r2SCAN+rVV10 gives InP(110)/MgH2(101), coincidence cell 2 a separation work of 0.780 J m-2, a closest atomic contact across the interface of 1.82 Å and an interface dipole Δ of 0.726 eV.
r2SCAN+rVV10 predicts that Si2N2O(110)/Mg2SiO4(010) has a separation work of 2.85 J m-2, a closest atomic contact across the interface of 1.64 Å and an interface dipole Δ of 1.47 eV.
r2SCAN+rVV10 gives BaHCl(101)/BaHBr(101), coincidence cell 4 a separation work of 0.989 J m-2, a closest atomic contact across the interface of 2.64 Å and an interface dipole Δ of -0.339 eV.
r2SCAN+rVV10 predicts that Ti2AlC(0001)/ZnTe(110) (remark: this method failed a lab check: work of separation) has a separation work of 2.37 J m-2.
r2SCAN+rVV10 predicts that Zr5Te4(100)/YIr2(110) has a separation work of 2.85 J m-2, a closest atomic contact across the interface of 2.62 Å and a CPD of -1.09 eV.
r2SCAN+rVV10 predicts that RuO2(110)/TiRe(100) has a separation work of 6.14 J m-2, a closest atomic contact across the interface of 1.97 Å and a CPD of 1.97 eV.
r2SCAN+rVV10 gives Fm-3m Fe3Si(111) on P63/m Si3N4(0001), fit 2 (remark: this method failed a lab check: work of separation) a separation work of 3.71 J m-2.
r2SCAN+rVV10 gives Sb(0001) deposited on KBr(110) (remark: this method failed a lab check: a work of adhesion's change between two substrates) an ideal work of separation (W_sep) of 0.200 J m-2, a W_ad (capped at 2γ_metal) of 0.203 J m-2 and a contact angle (CA) of 109 degrees.
r2SCAN+rVV10 predicts that Hf3Ge2(111)/As2Te3(100) (remark: this method failed a lab check: work of separation) has a separation work of 2.25 J m-2.
r2SCAN+rVV10 gives Sr4P2O(001)/SnO2(100) a separation work of 1.28 J m-2, a closest atomic contact across the interface of 2.27 Å and an interface dipole Δ of -2.98 eV.
r2SCAN+rVV10 predicts that LaGa2(10-12)/Fe3O4(100) has a separation work of 2.38 J m-2, a closest atomic contact across the interface of 2.05 Å and a CPD of -2.19 eV.
r2SCAN+rVV10 gives Fm-3m AgBr(100) on P-3m1 Ba3MgNb2O9(01-11) a separation work of 0.907 J m-2, a closest atomic contact across the interface of 2.68 Å and an interface dipole Δ of 0.768 eV.
r2SCAN+rVV10 predicts that Mg(0001) on SiC(11−20) (4H structure) (remark: this method failed its lab check) has an ideal work of separation (W_sep) of 2.14 J m-2, a W_ad (capped at 2γ_metal) of 1.33 J m-2 and a contact angle (CA) of 0 degrees.
r2SCAN+rVV10 predicts that MoP(10-10)/Ni5Ge3(100) has a separation work of 3.26 J m-2, a closest atomic contact across the interface of 2.14 Å and a CPD of 0.60 eV.
r2SCAN+rVV10 predicts that PdGe(111)/CaF2(111) (remark: this method failed a lab check: work of separation) has a separation work of 0.475 J m-2.
r2SCAN+rVV10 predicts that Rh2P(111)/SrGa2Te4(110), coincidence cell 2 (remark: this method failed a lab check: work of separation) has a separation work of 1.30 J m-2.
r2SCAN+rVV10 predicts that Ba2ZnN2(001)/AgAlS2(101) has a separation work of 1.11 J m-2, a closest atomic contact across the interface of 1.79 Å and an interface dipole Δ of -2.64 eV.
r2SCAN+rVV10 gives Bi2Se3(0001)/Ba3As14(011) a separation work of 0.18 J m-2 and a closest atomic contact across the interface of 3.02 Å.
r2SCAN+rVV10 predicts that KMgF3(110)/monoclinic Ga2O3(100) has a separation work of 0.664 J m-2, a closest atomic contact across the interface of 1.99 Å and an interface dipole Δ of -1.29 eV.
r2SCAN+rVV10 gives Ti3AlC2(0001)/SmRh(111) a separation work of 3.52 J m-2, a closest atomic contact across the interface of 2.39 Å and a CPD of 0.61 eV.
r2SCAN+rVV10 gives R-3m NaRhO2(0001) on P-3m1 MgCl2(0001) a separation work of 0.224 J m-2, a closest atomic contact across the interface of 2.92 Å and an interface dipole Δ of 0.00769 eV.
r2SCAN+rVV10 gives TaSi2(10-10)/SrTiO3(110) (remark: this method failed a lab check: work of separation) a separation work of 1.95 J m-2.
r2SCAN+rVV10 gives C2/m Zn2V2O7(110) on P63/mmc BN(0001) a separation work of 0.268 J m-2, a closest atomic contact across the interface of 2.66 Å and an interface dipole Δ of 0.189 eV.
r2SCAN+rVV10 gives Ba4Sb2O(001)/Bi2Te3(0001) a separation work of 0.44 J m-2 and a closest atomic contact across the interface of 3.50 Å.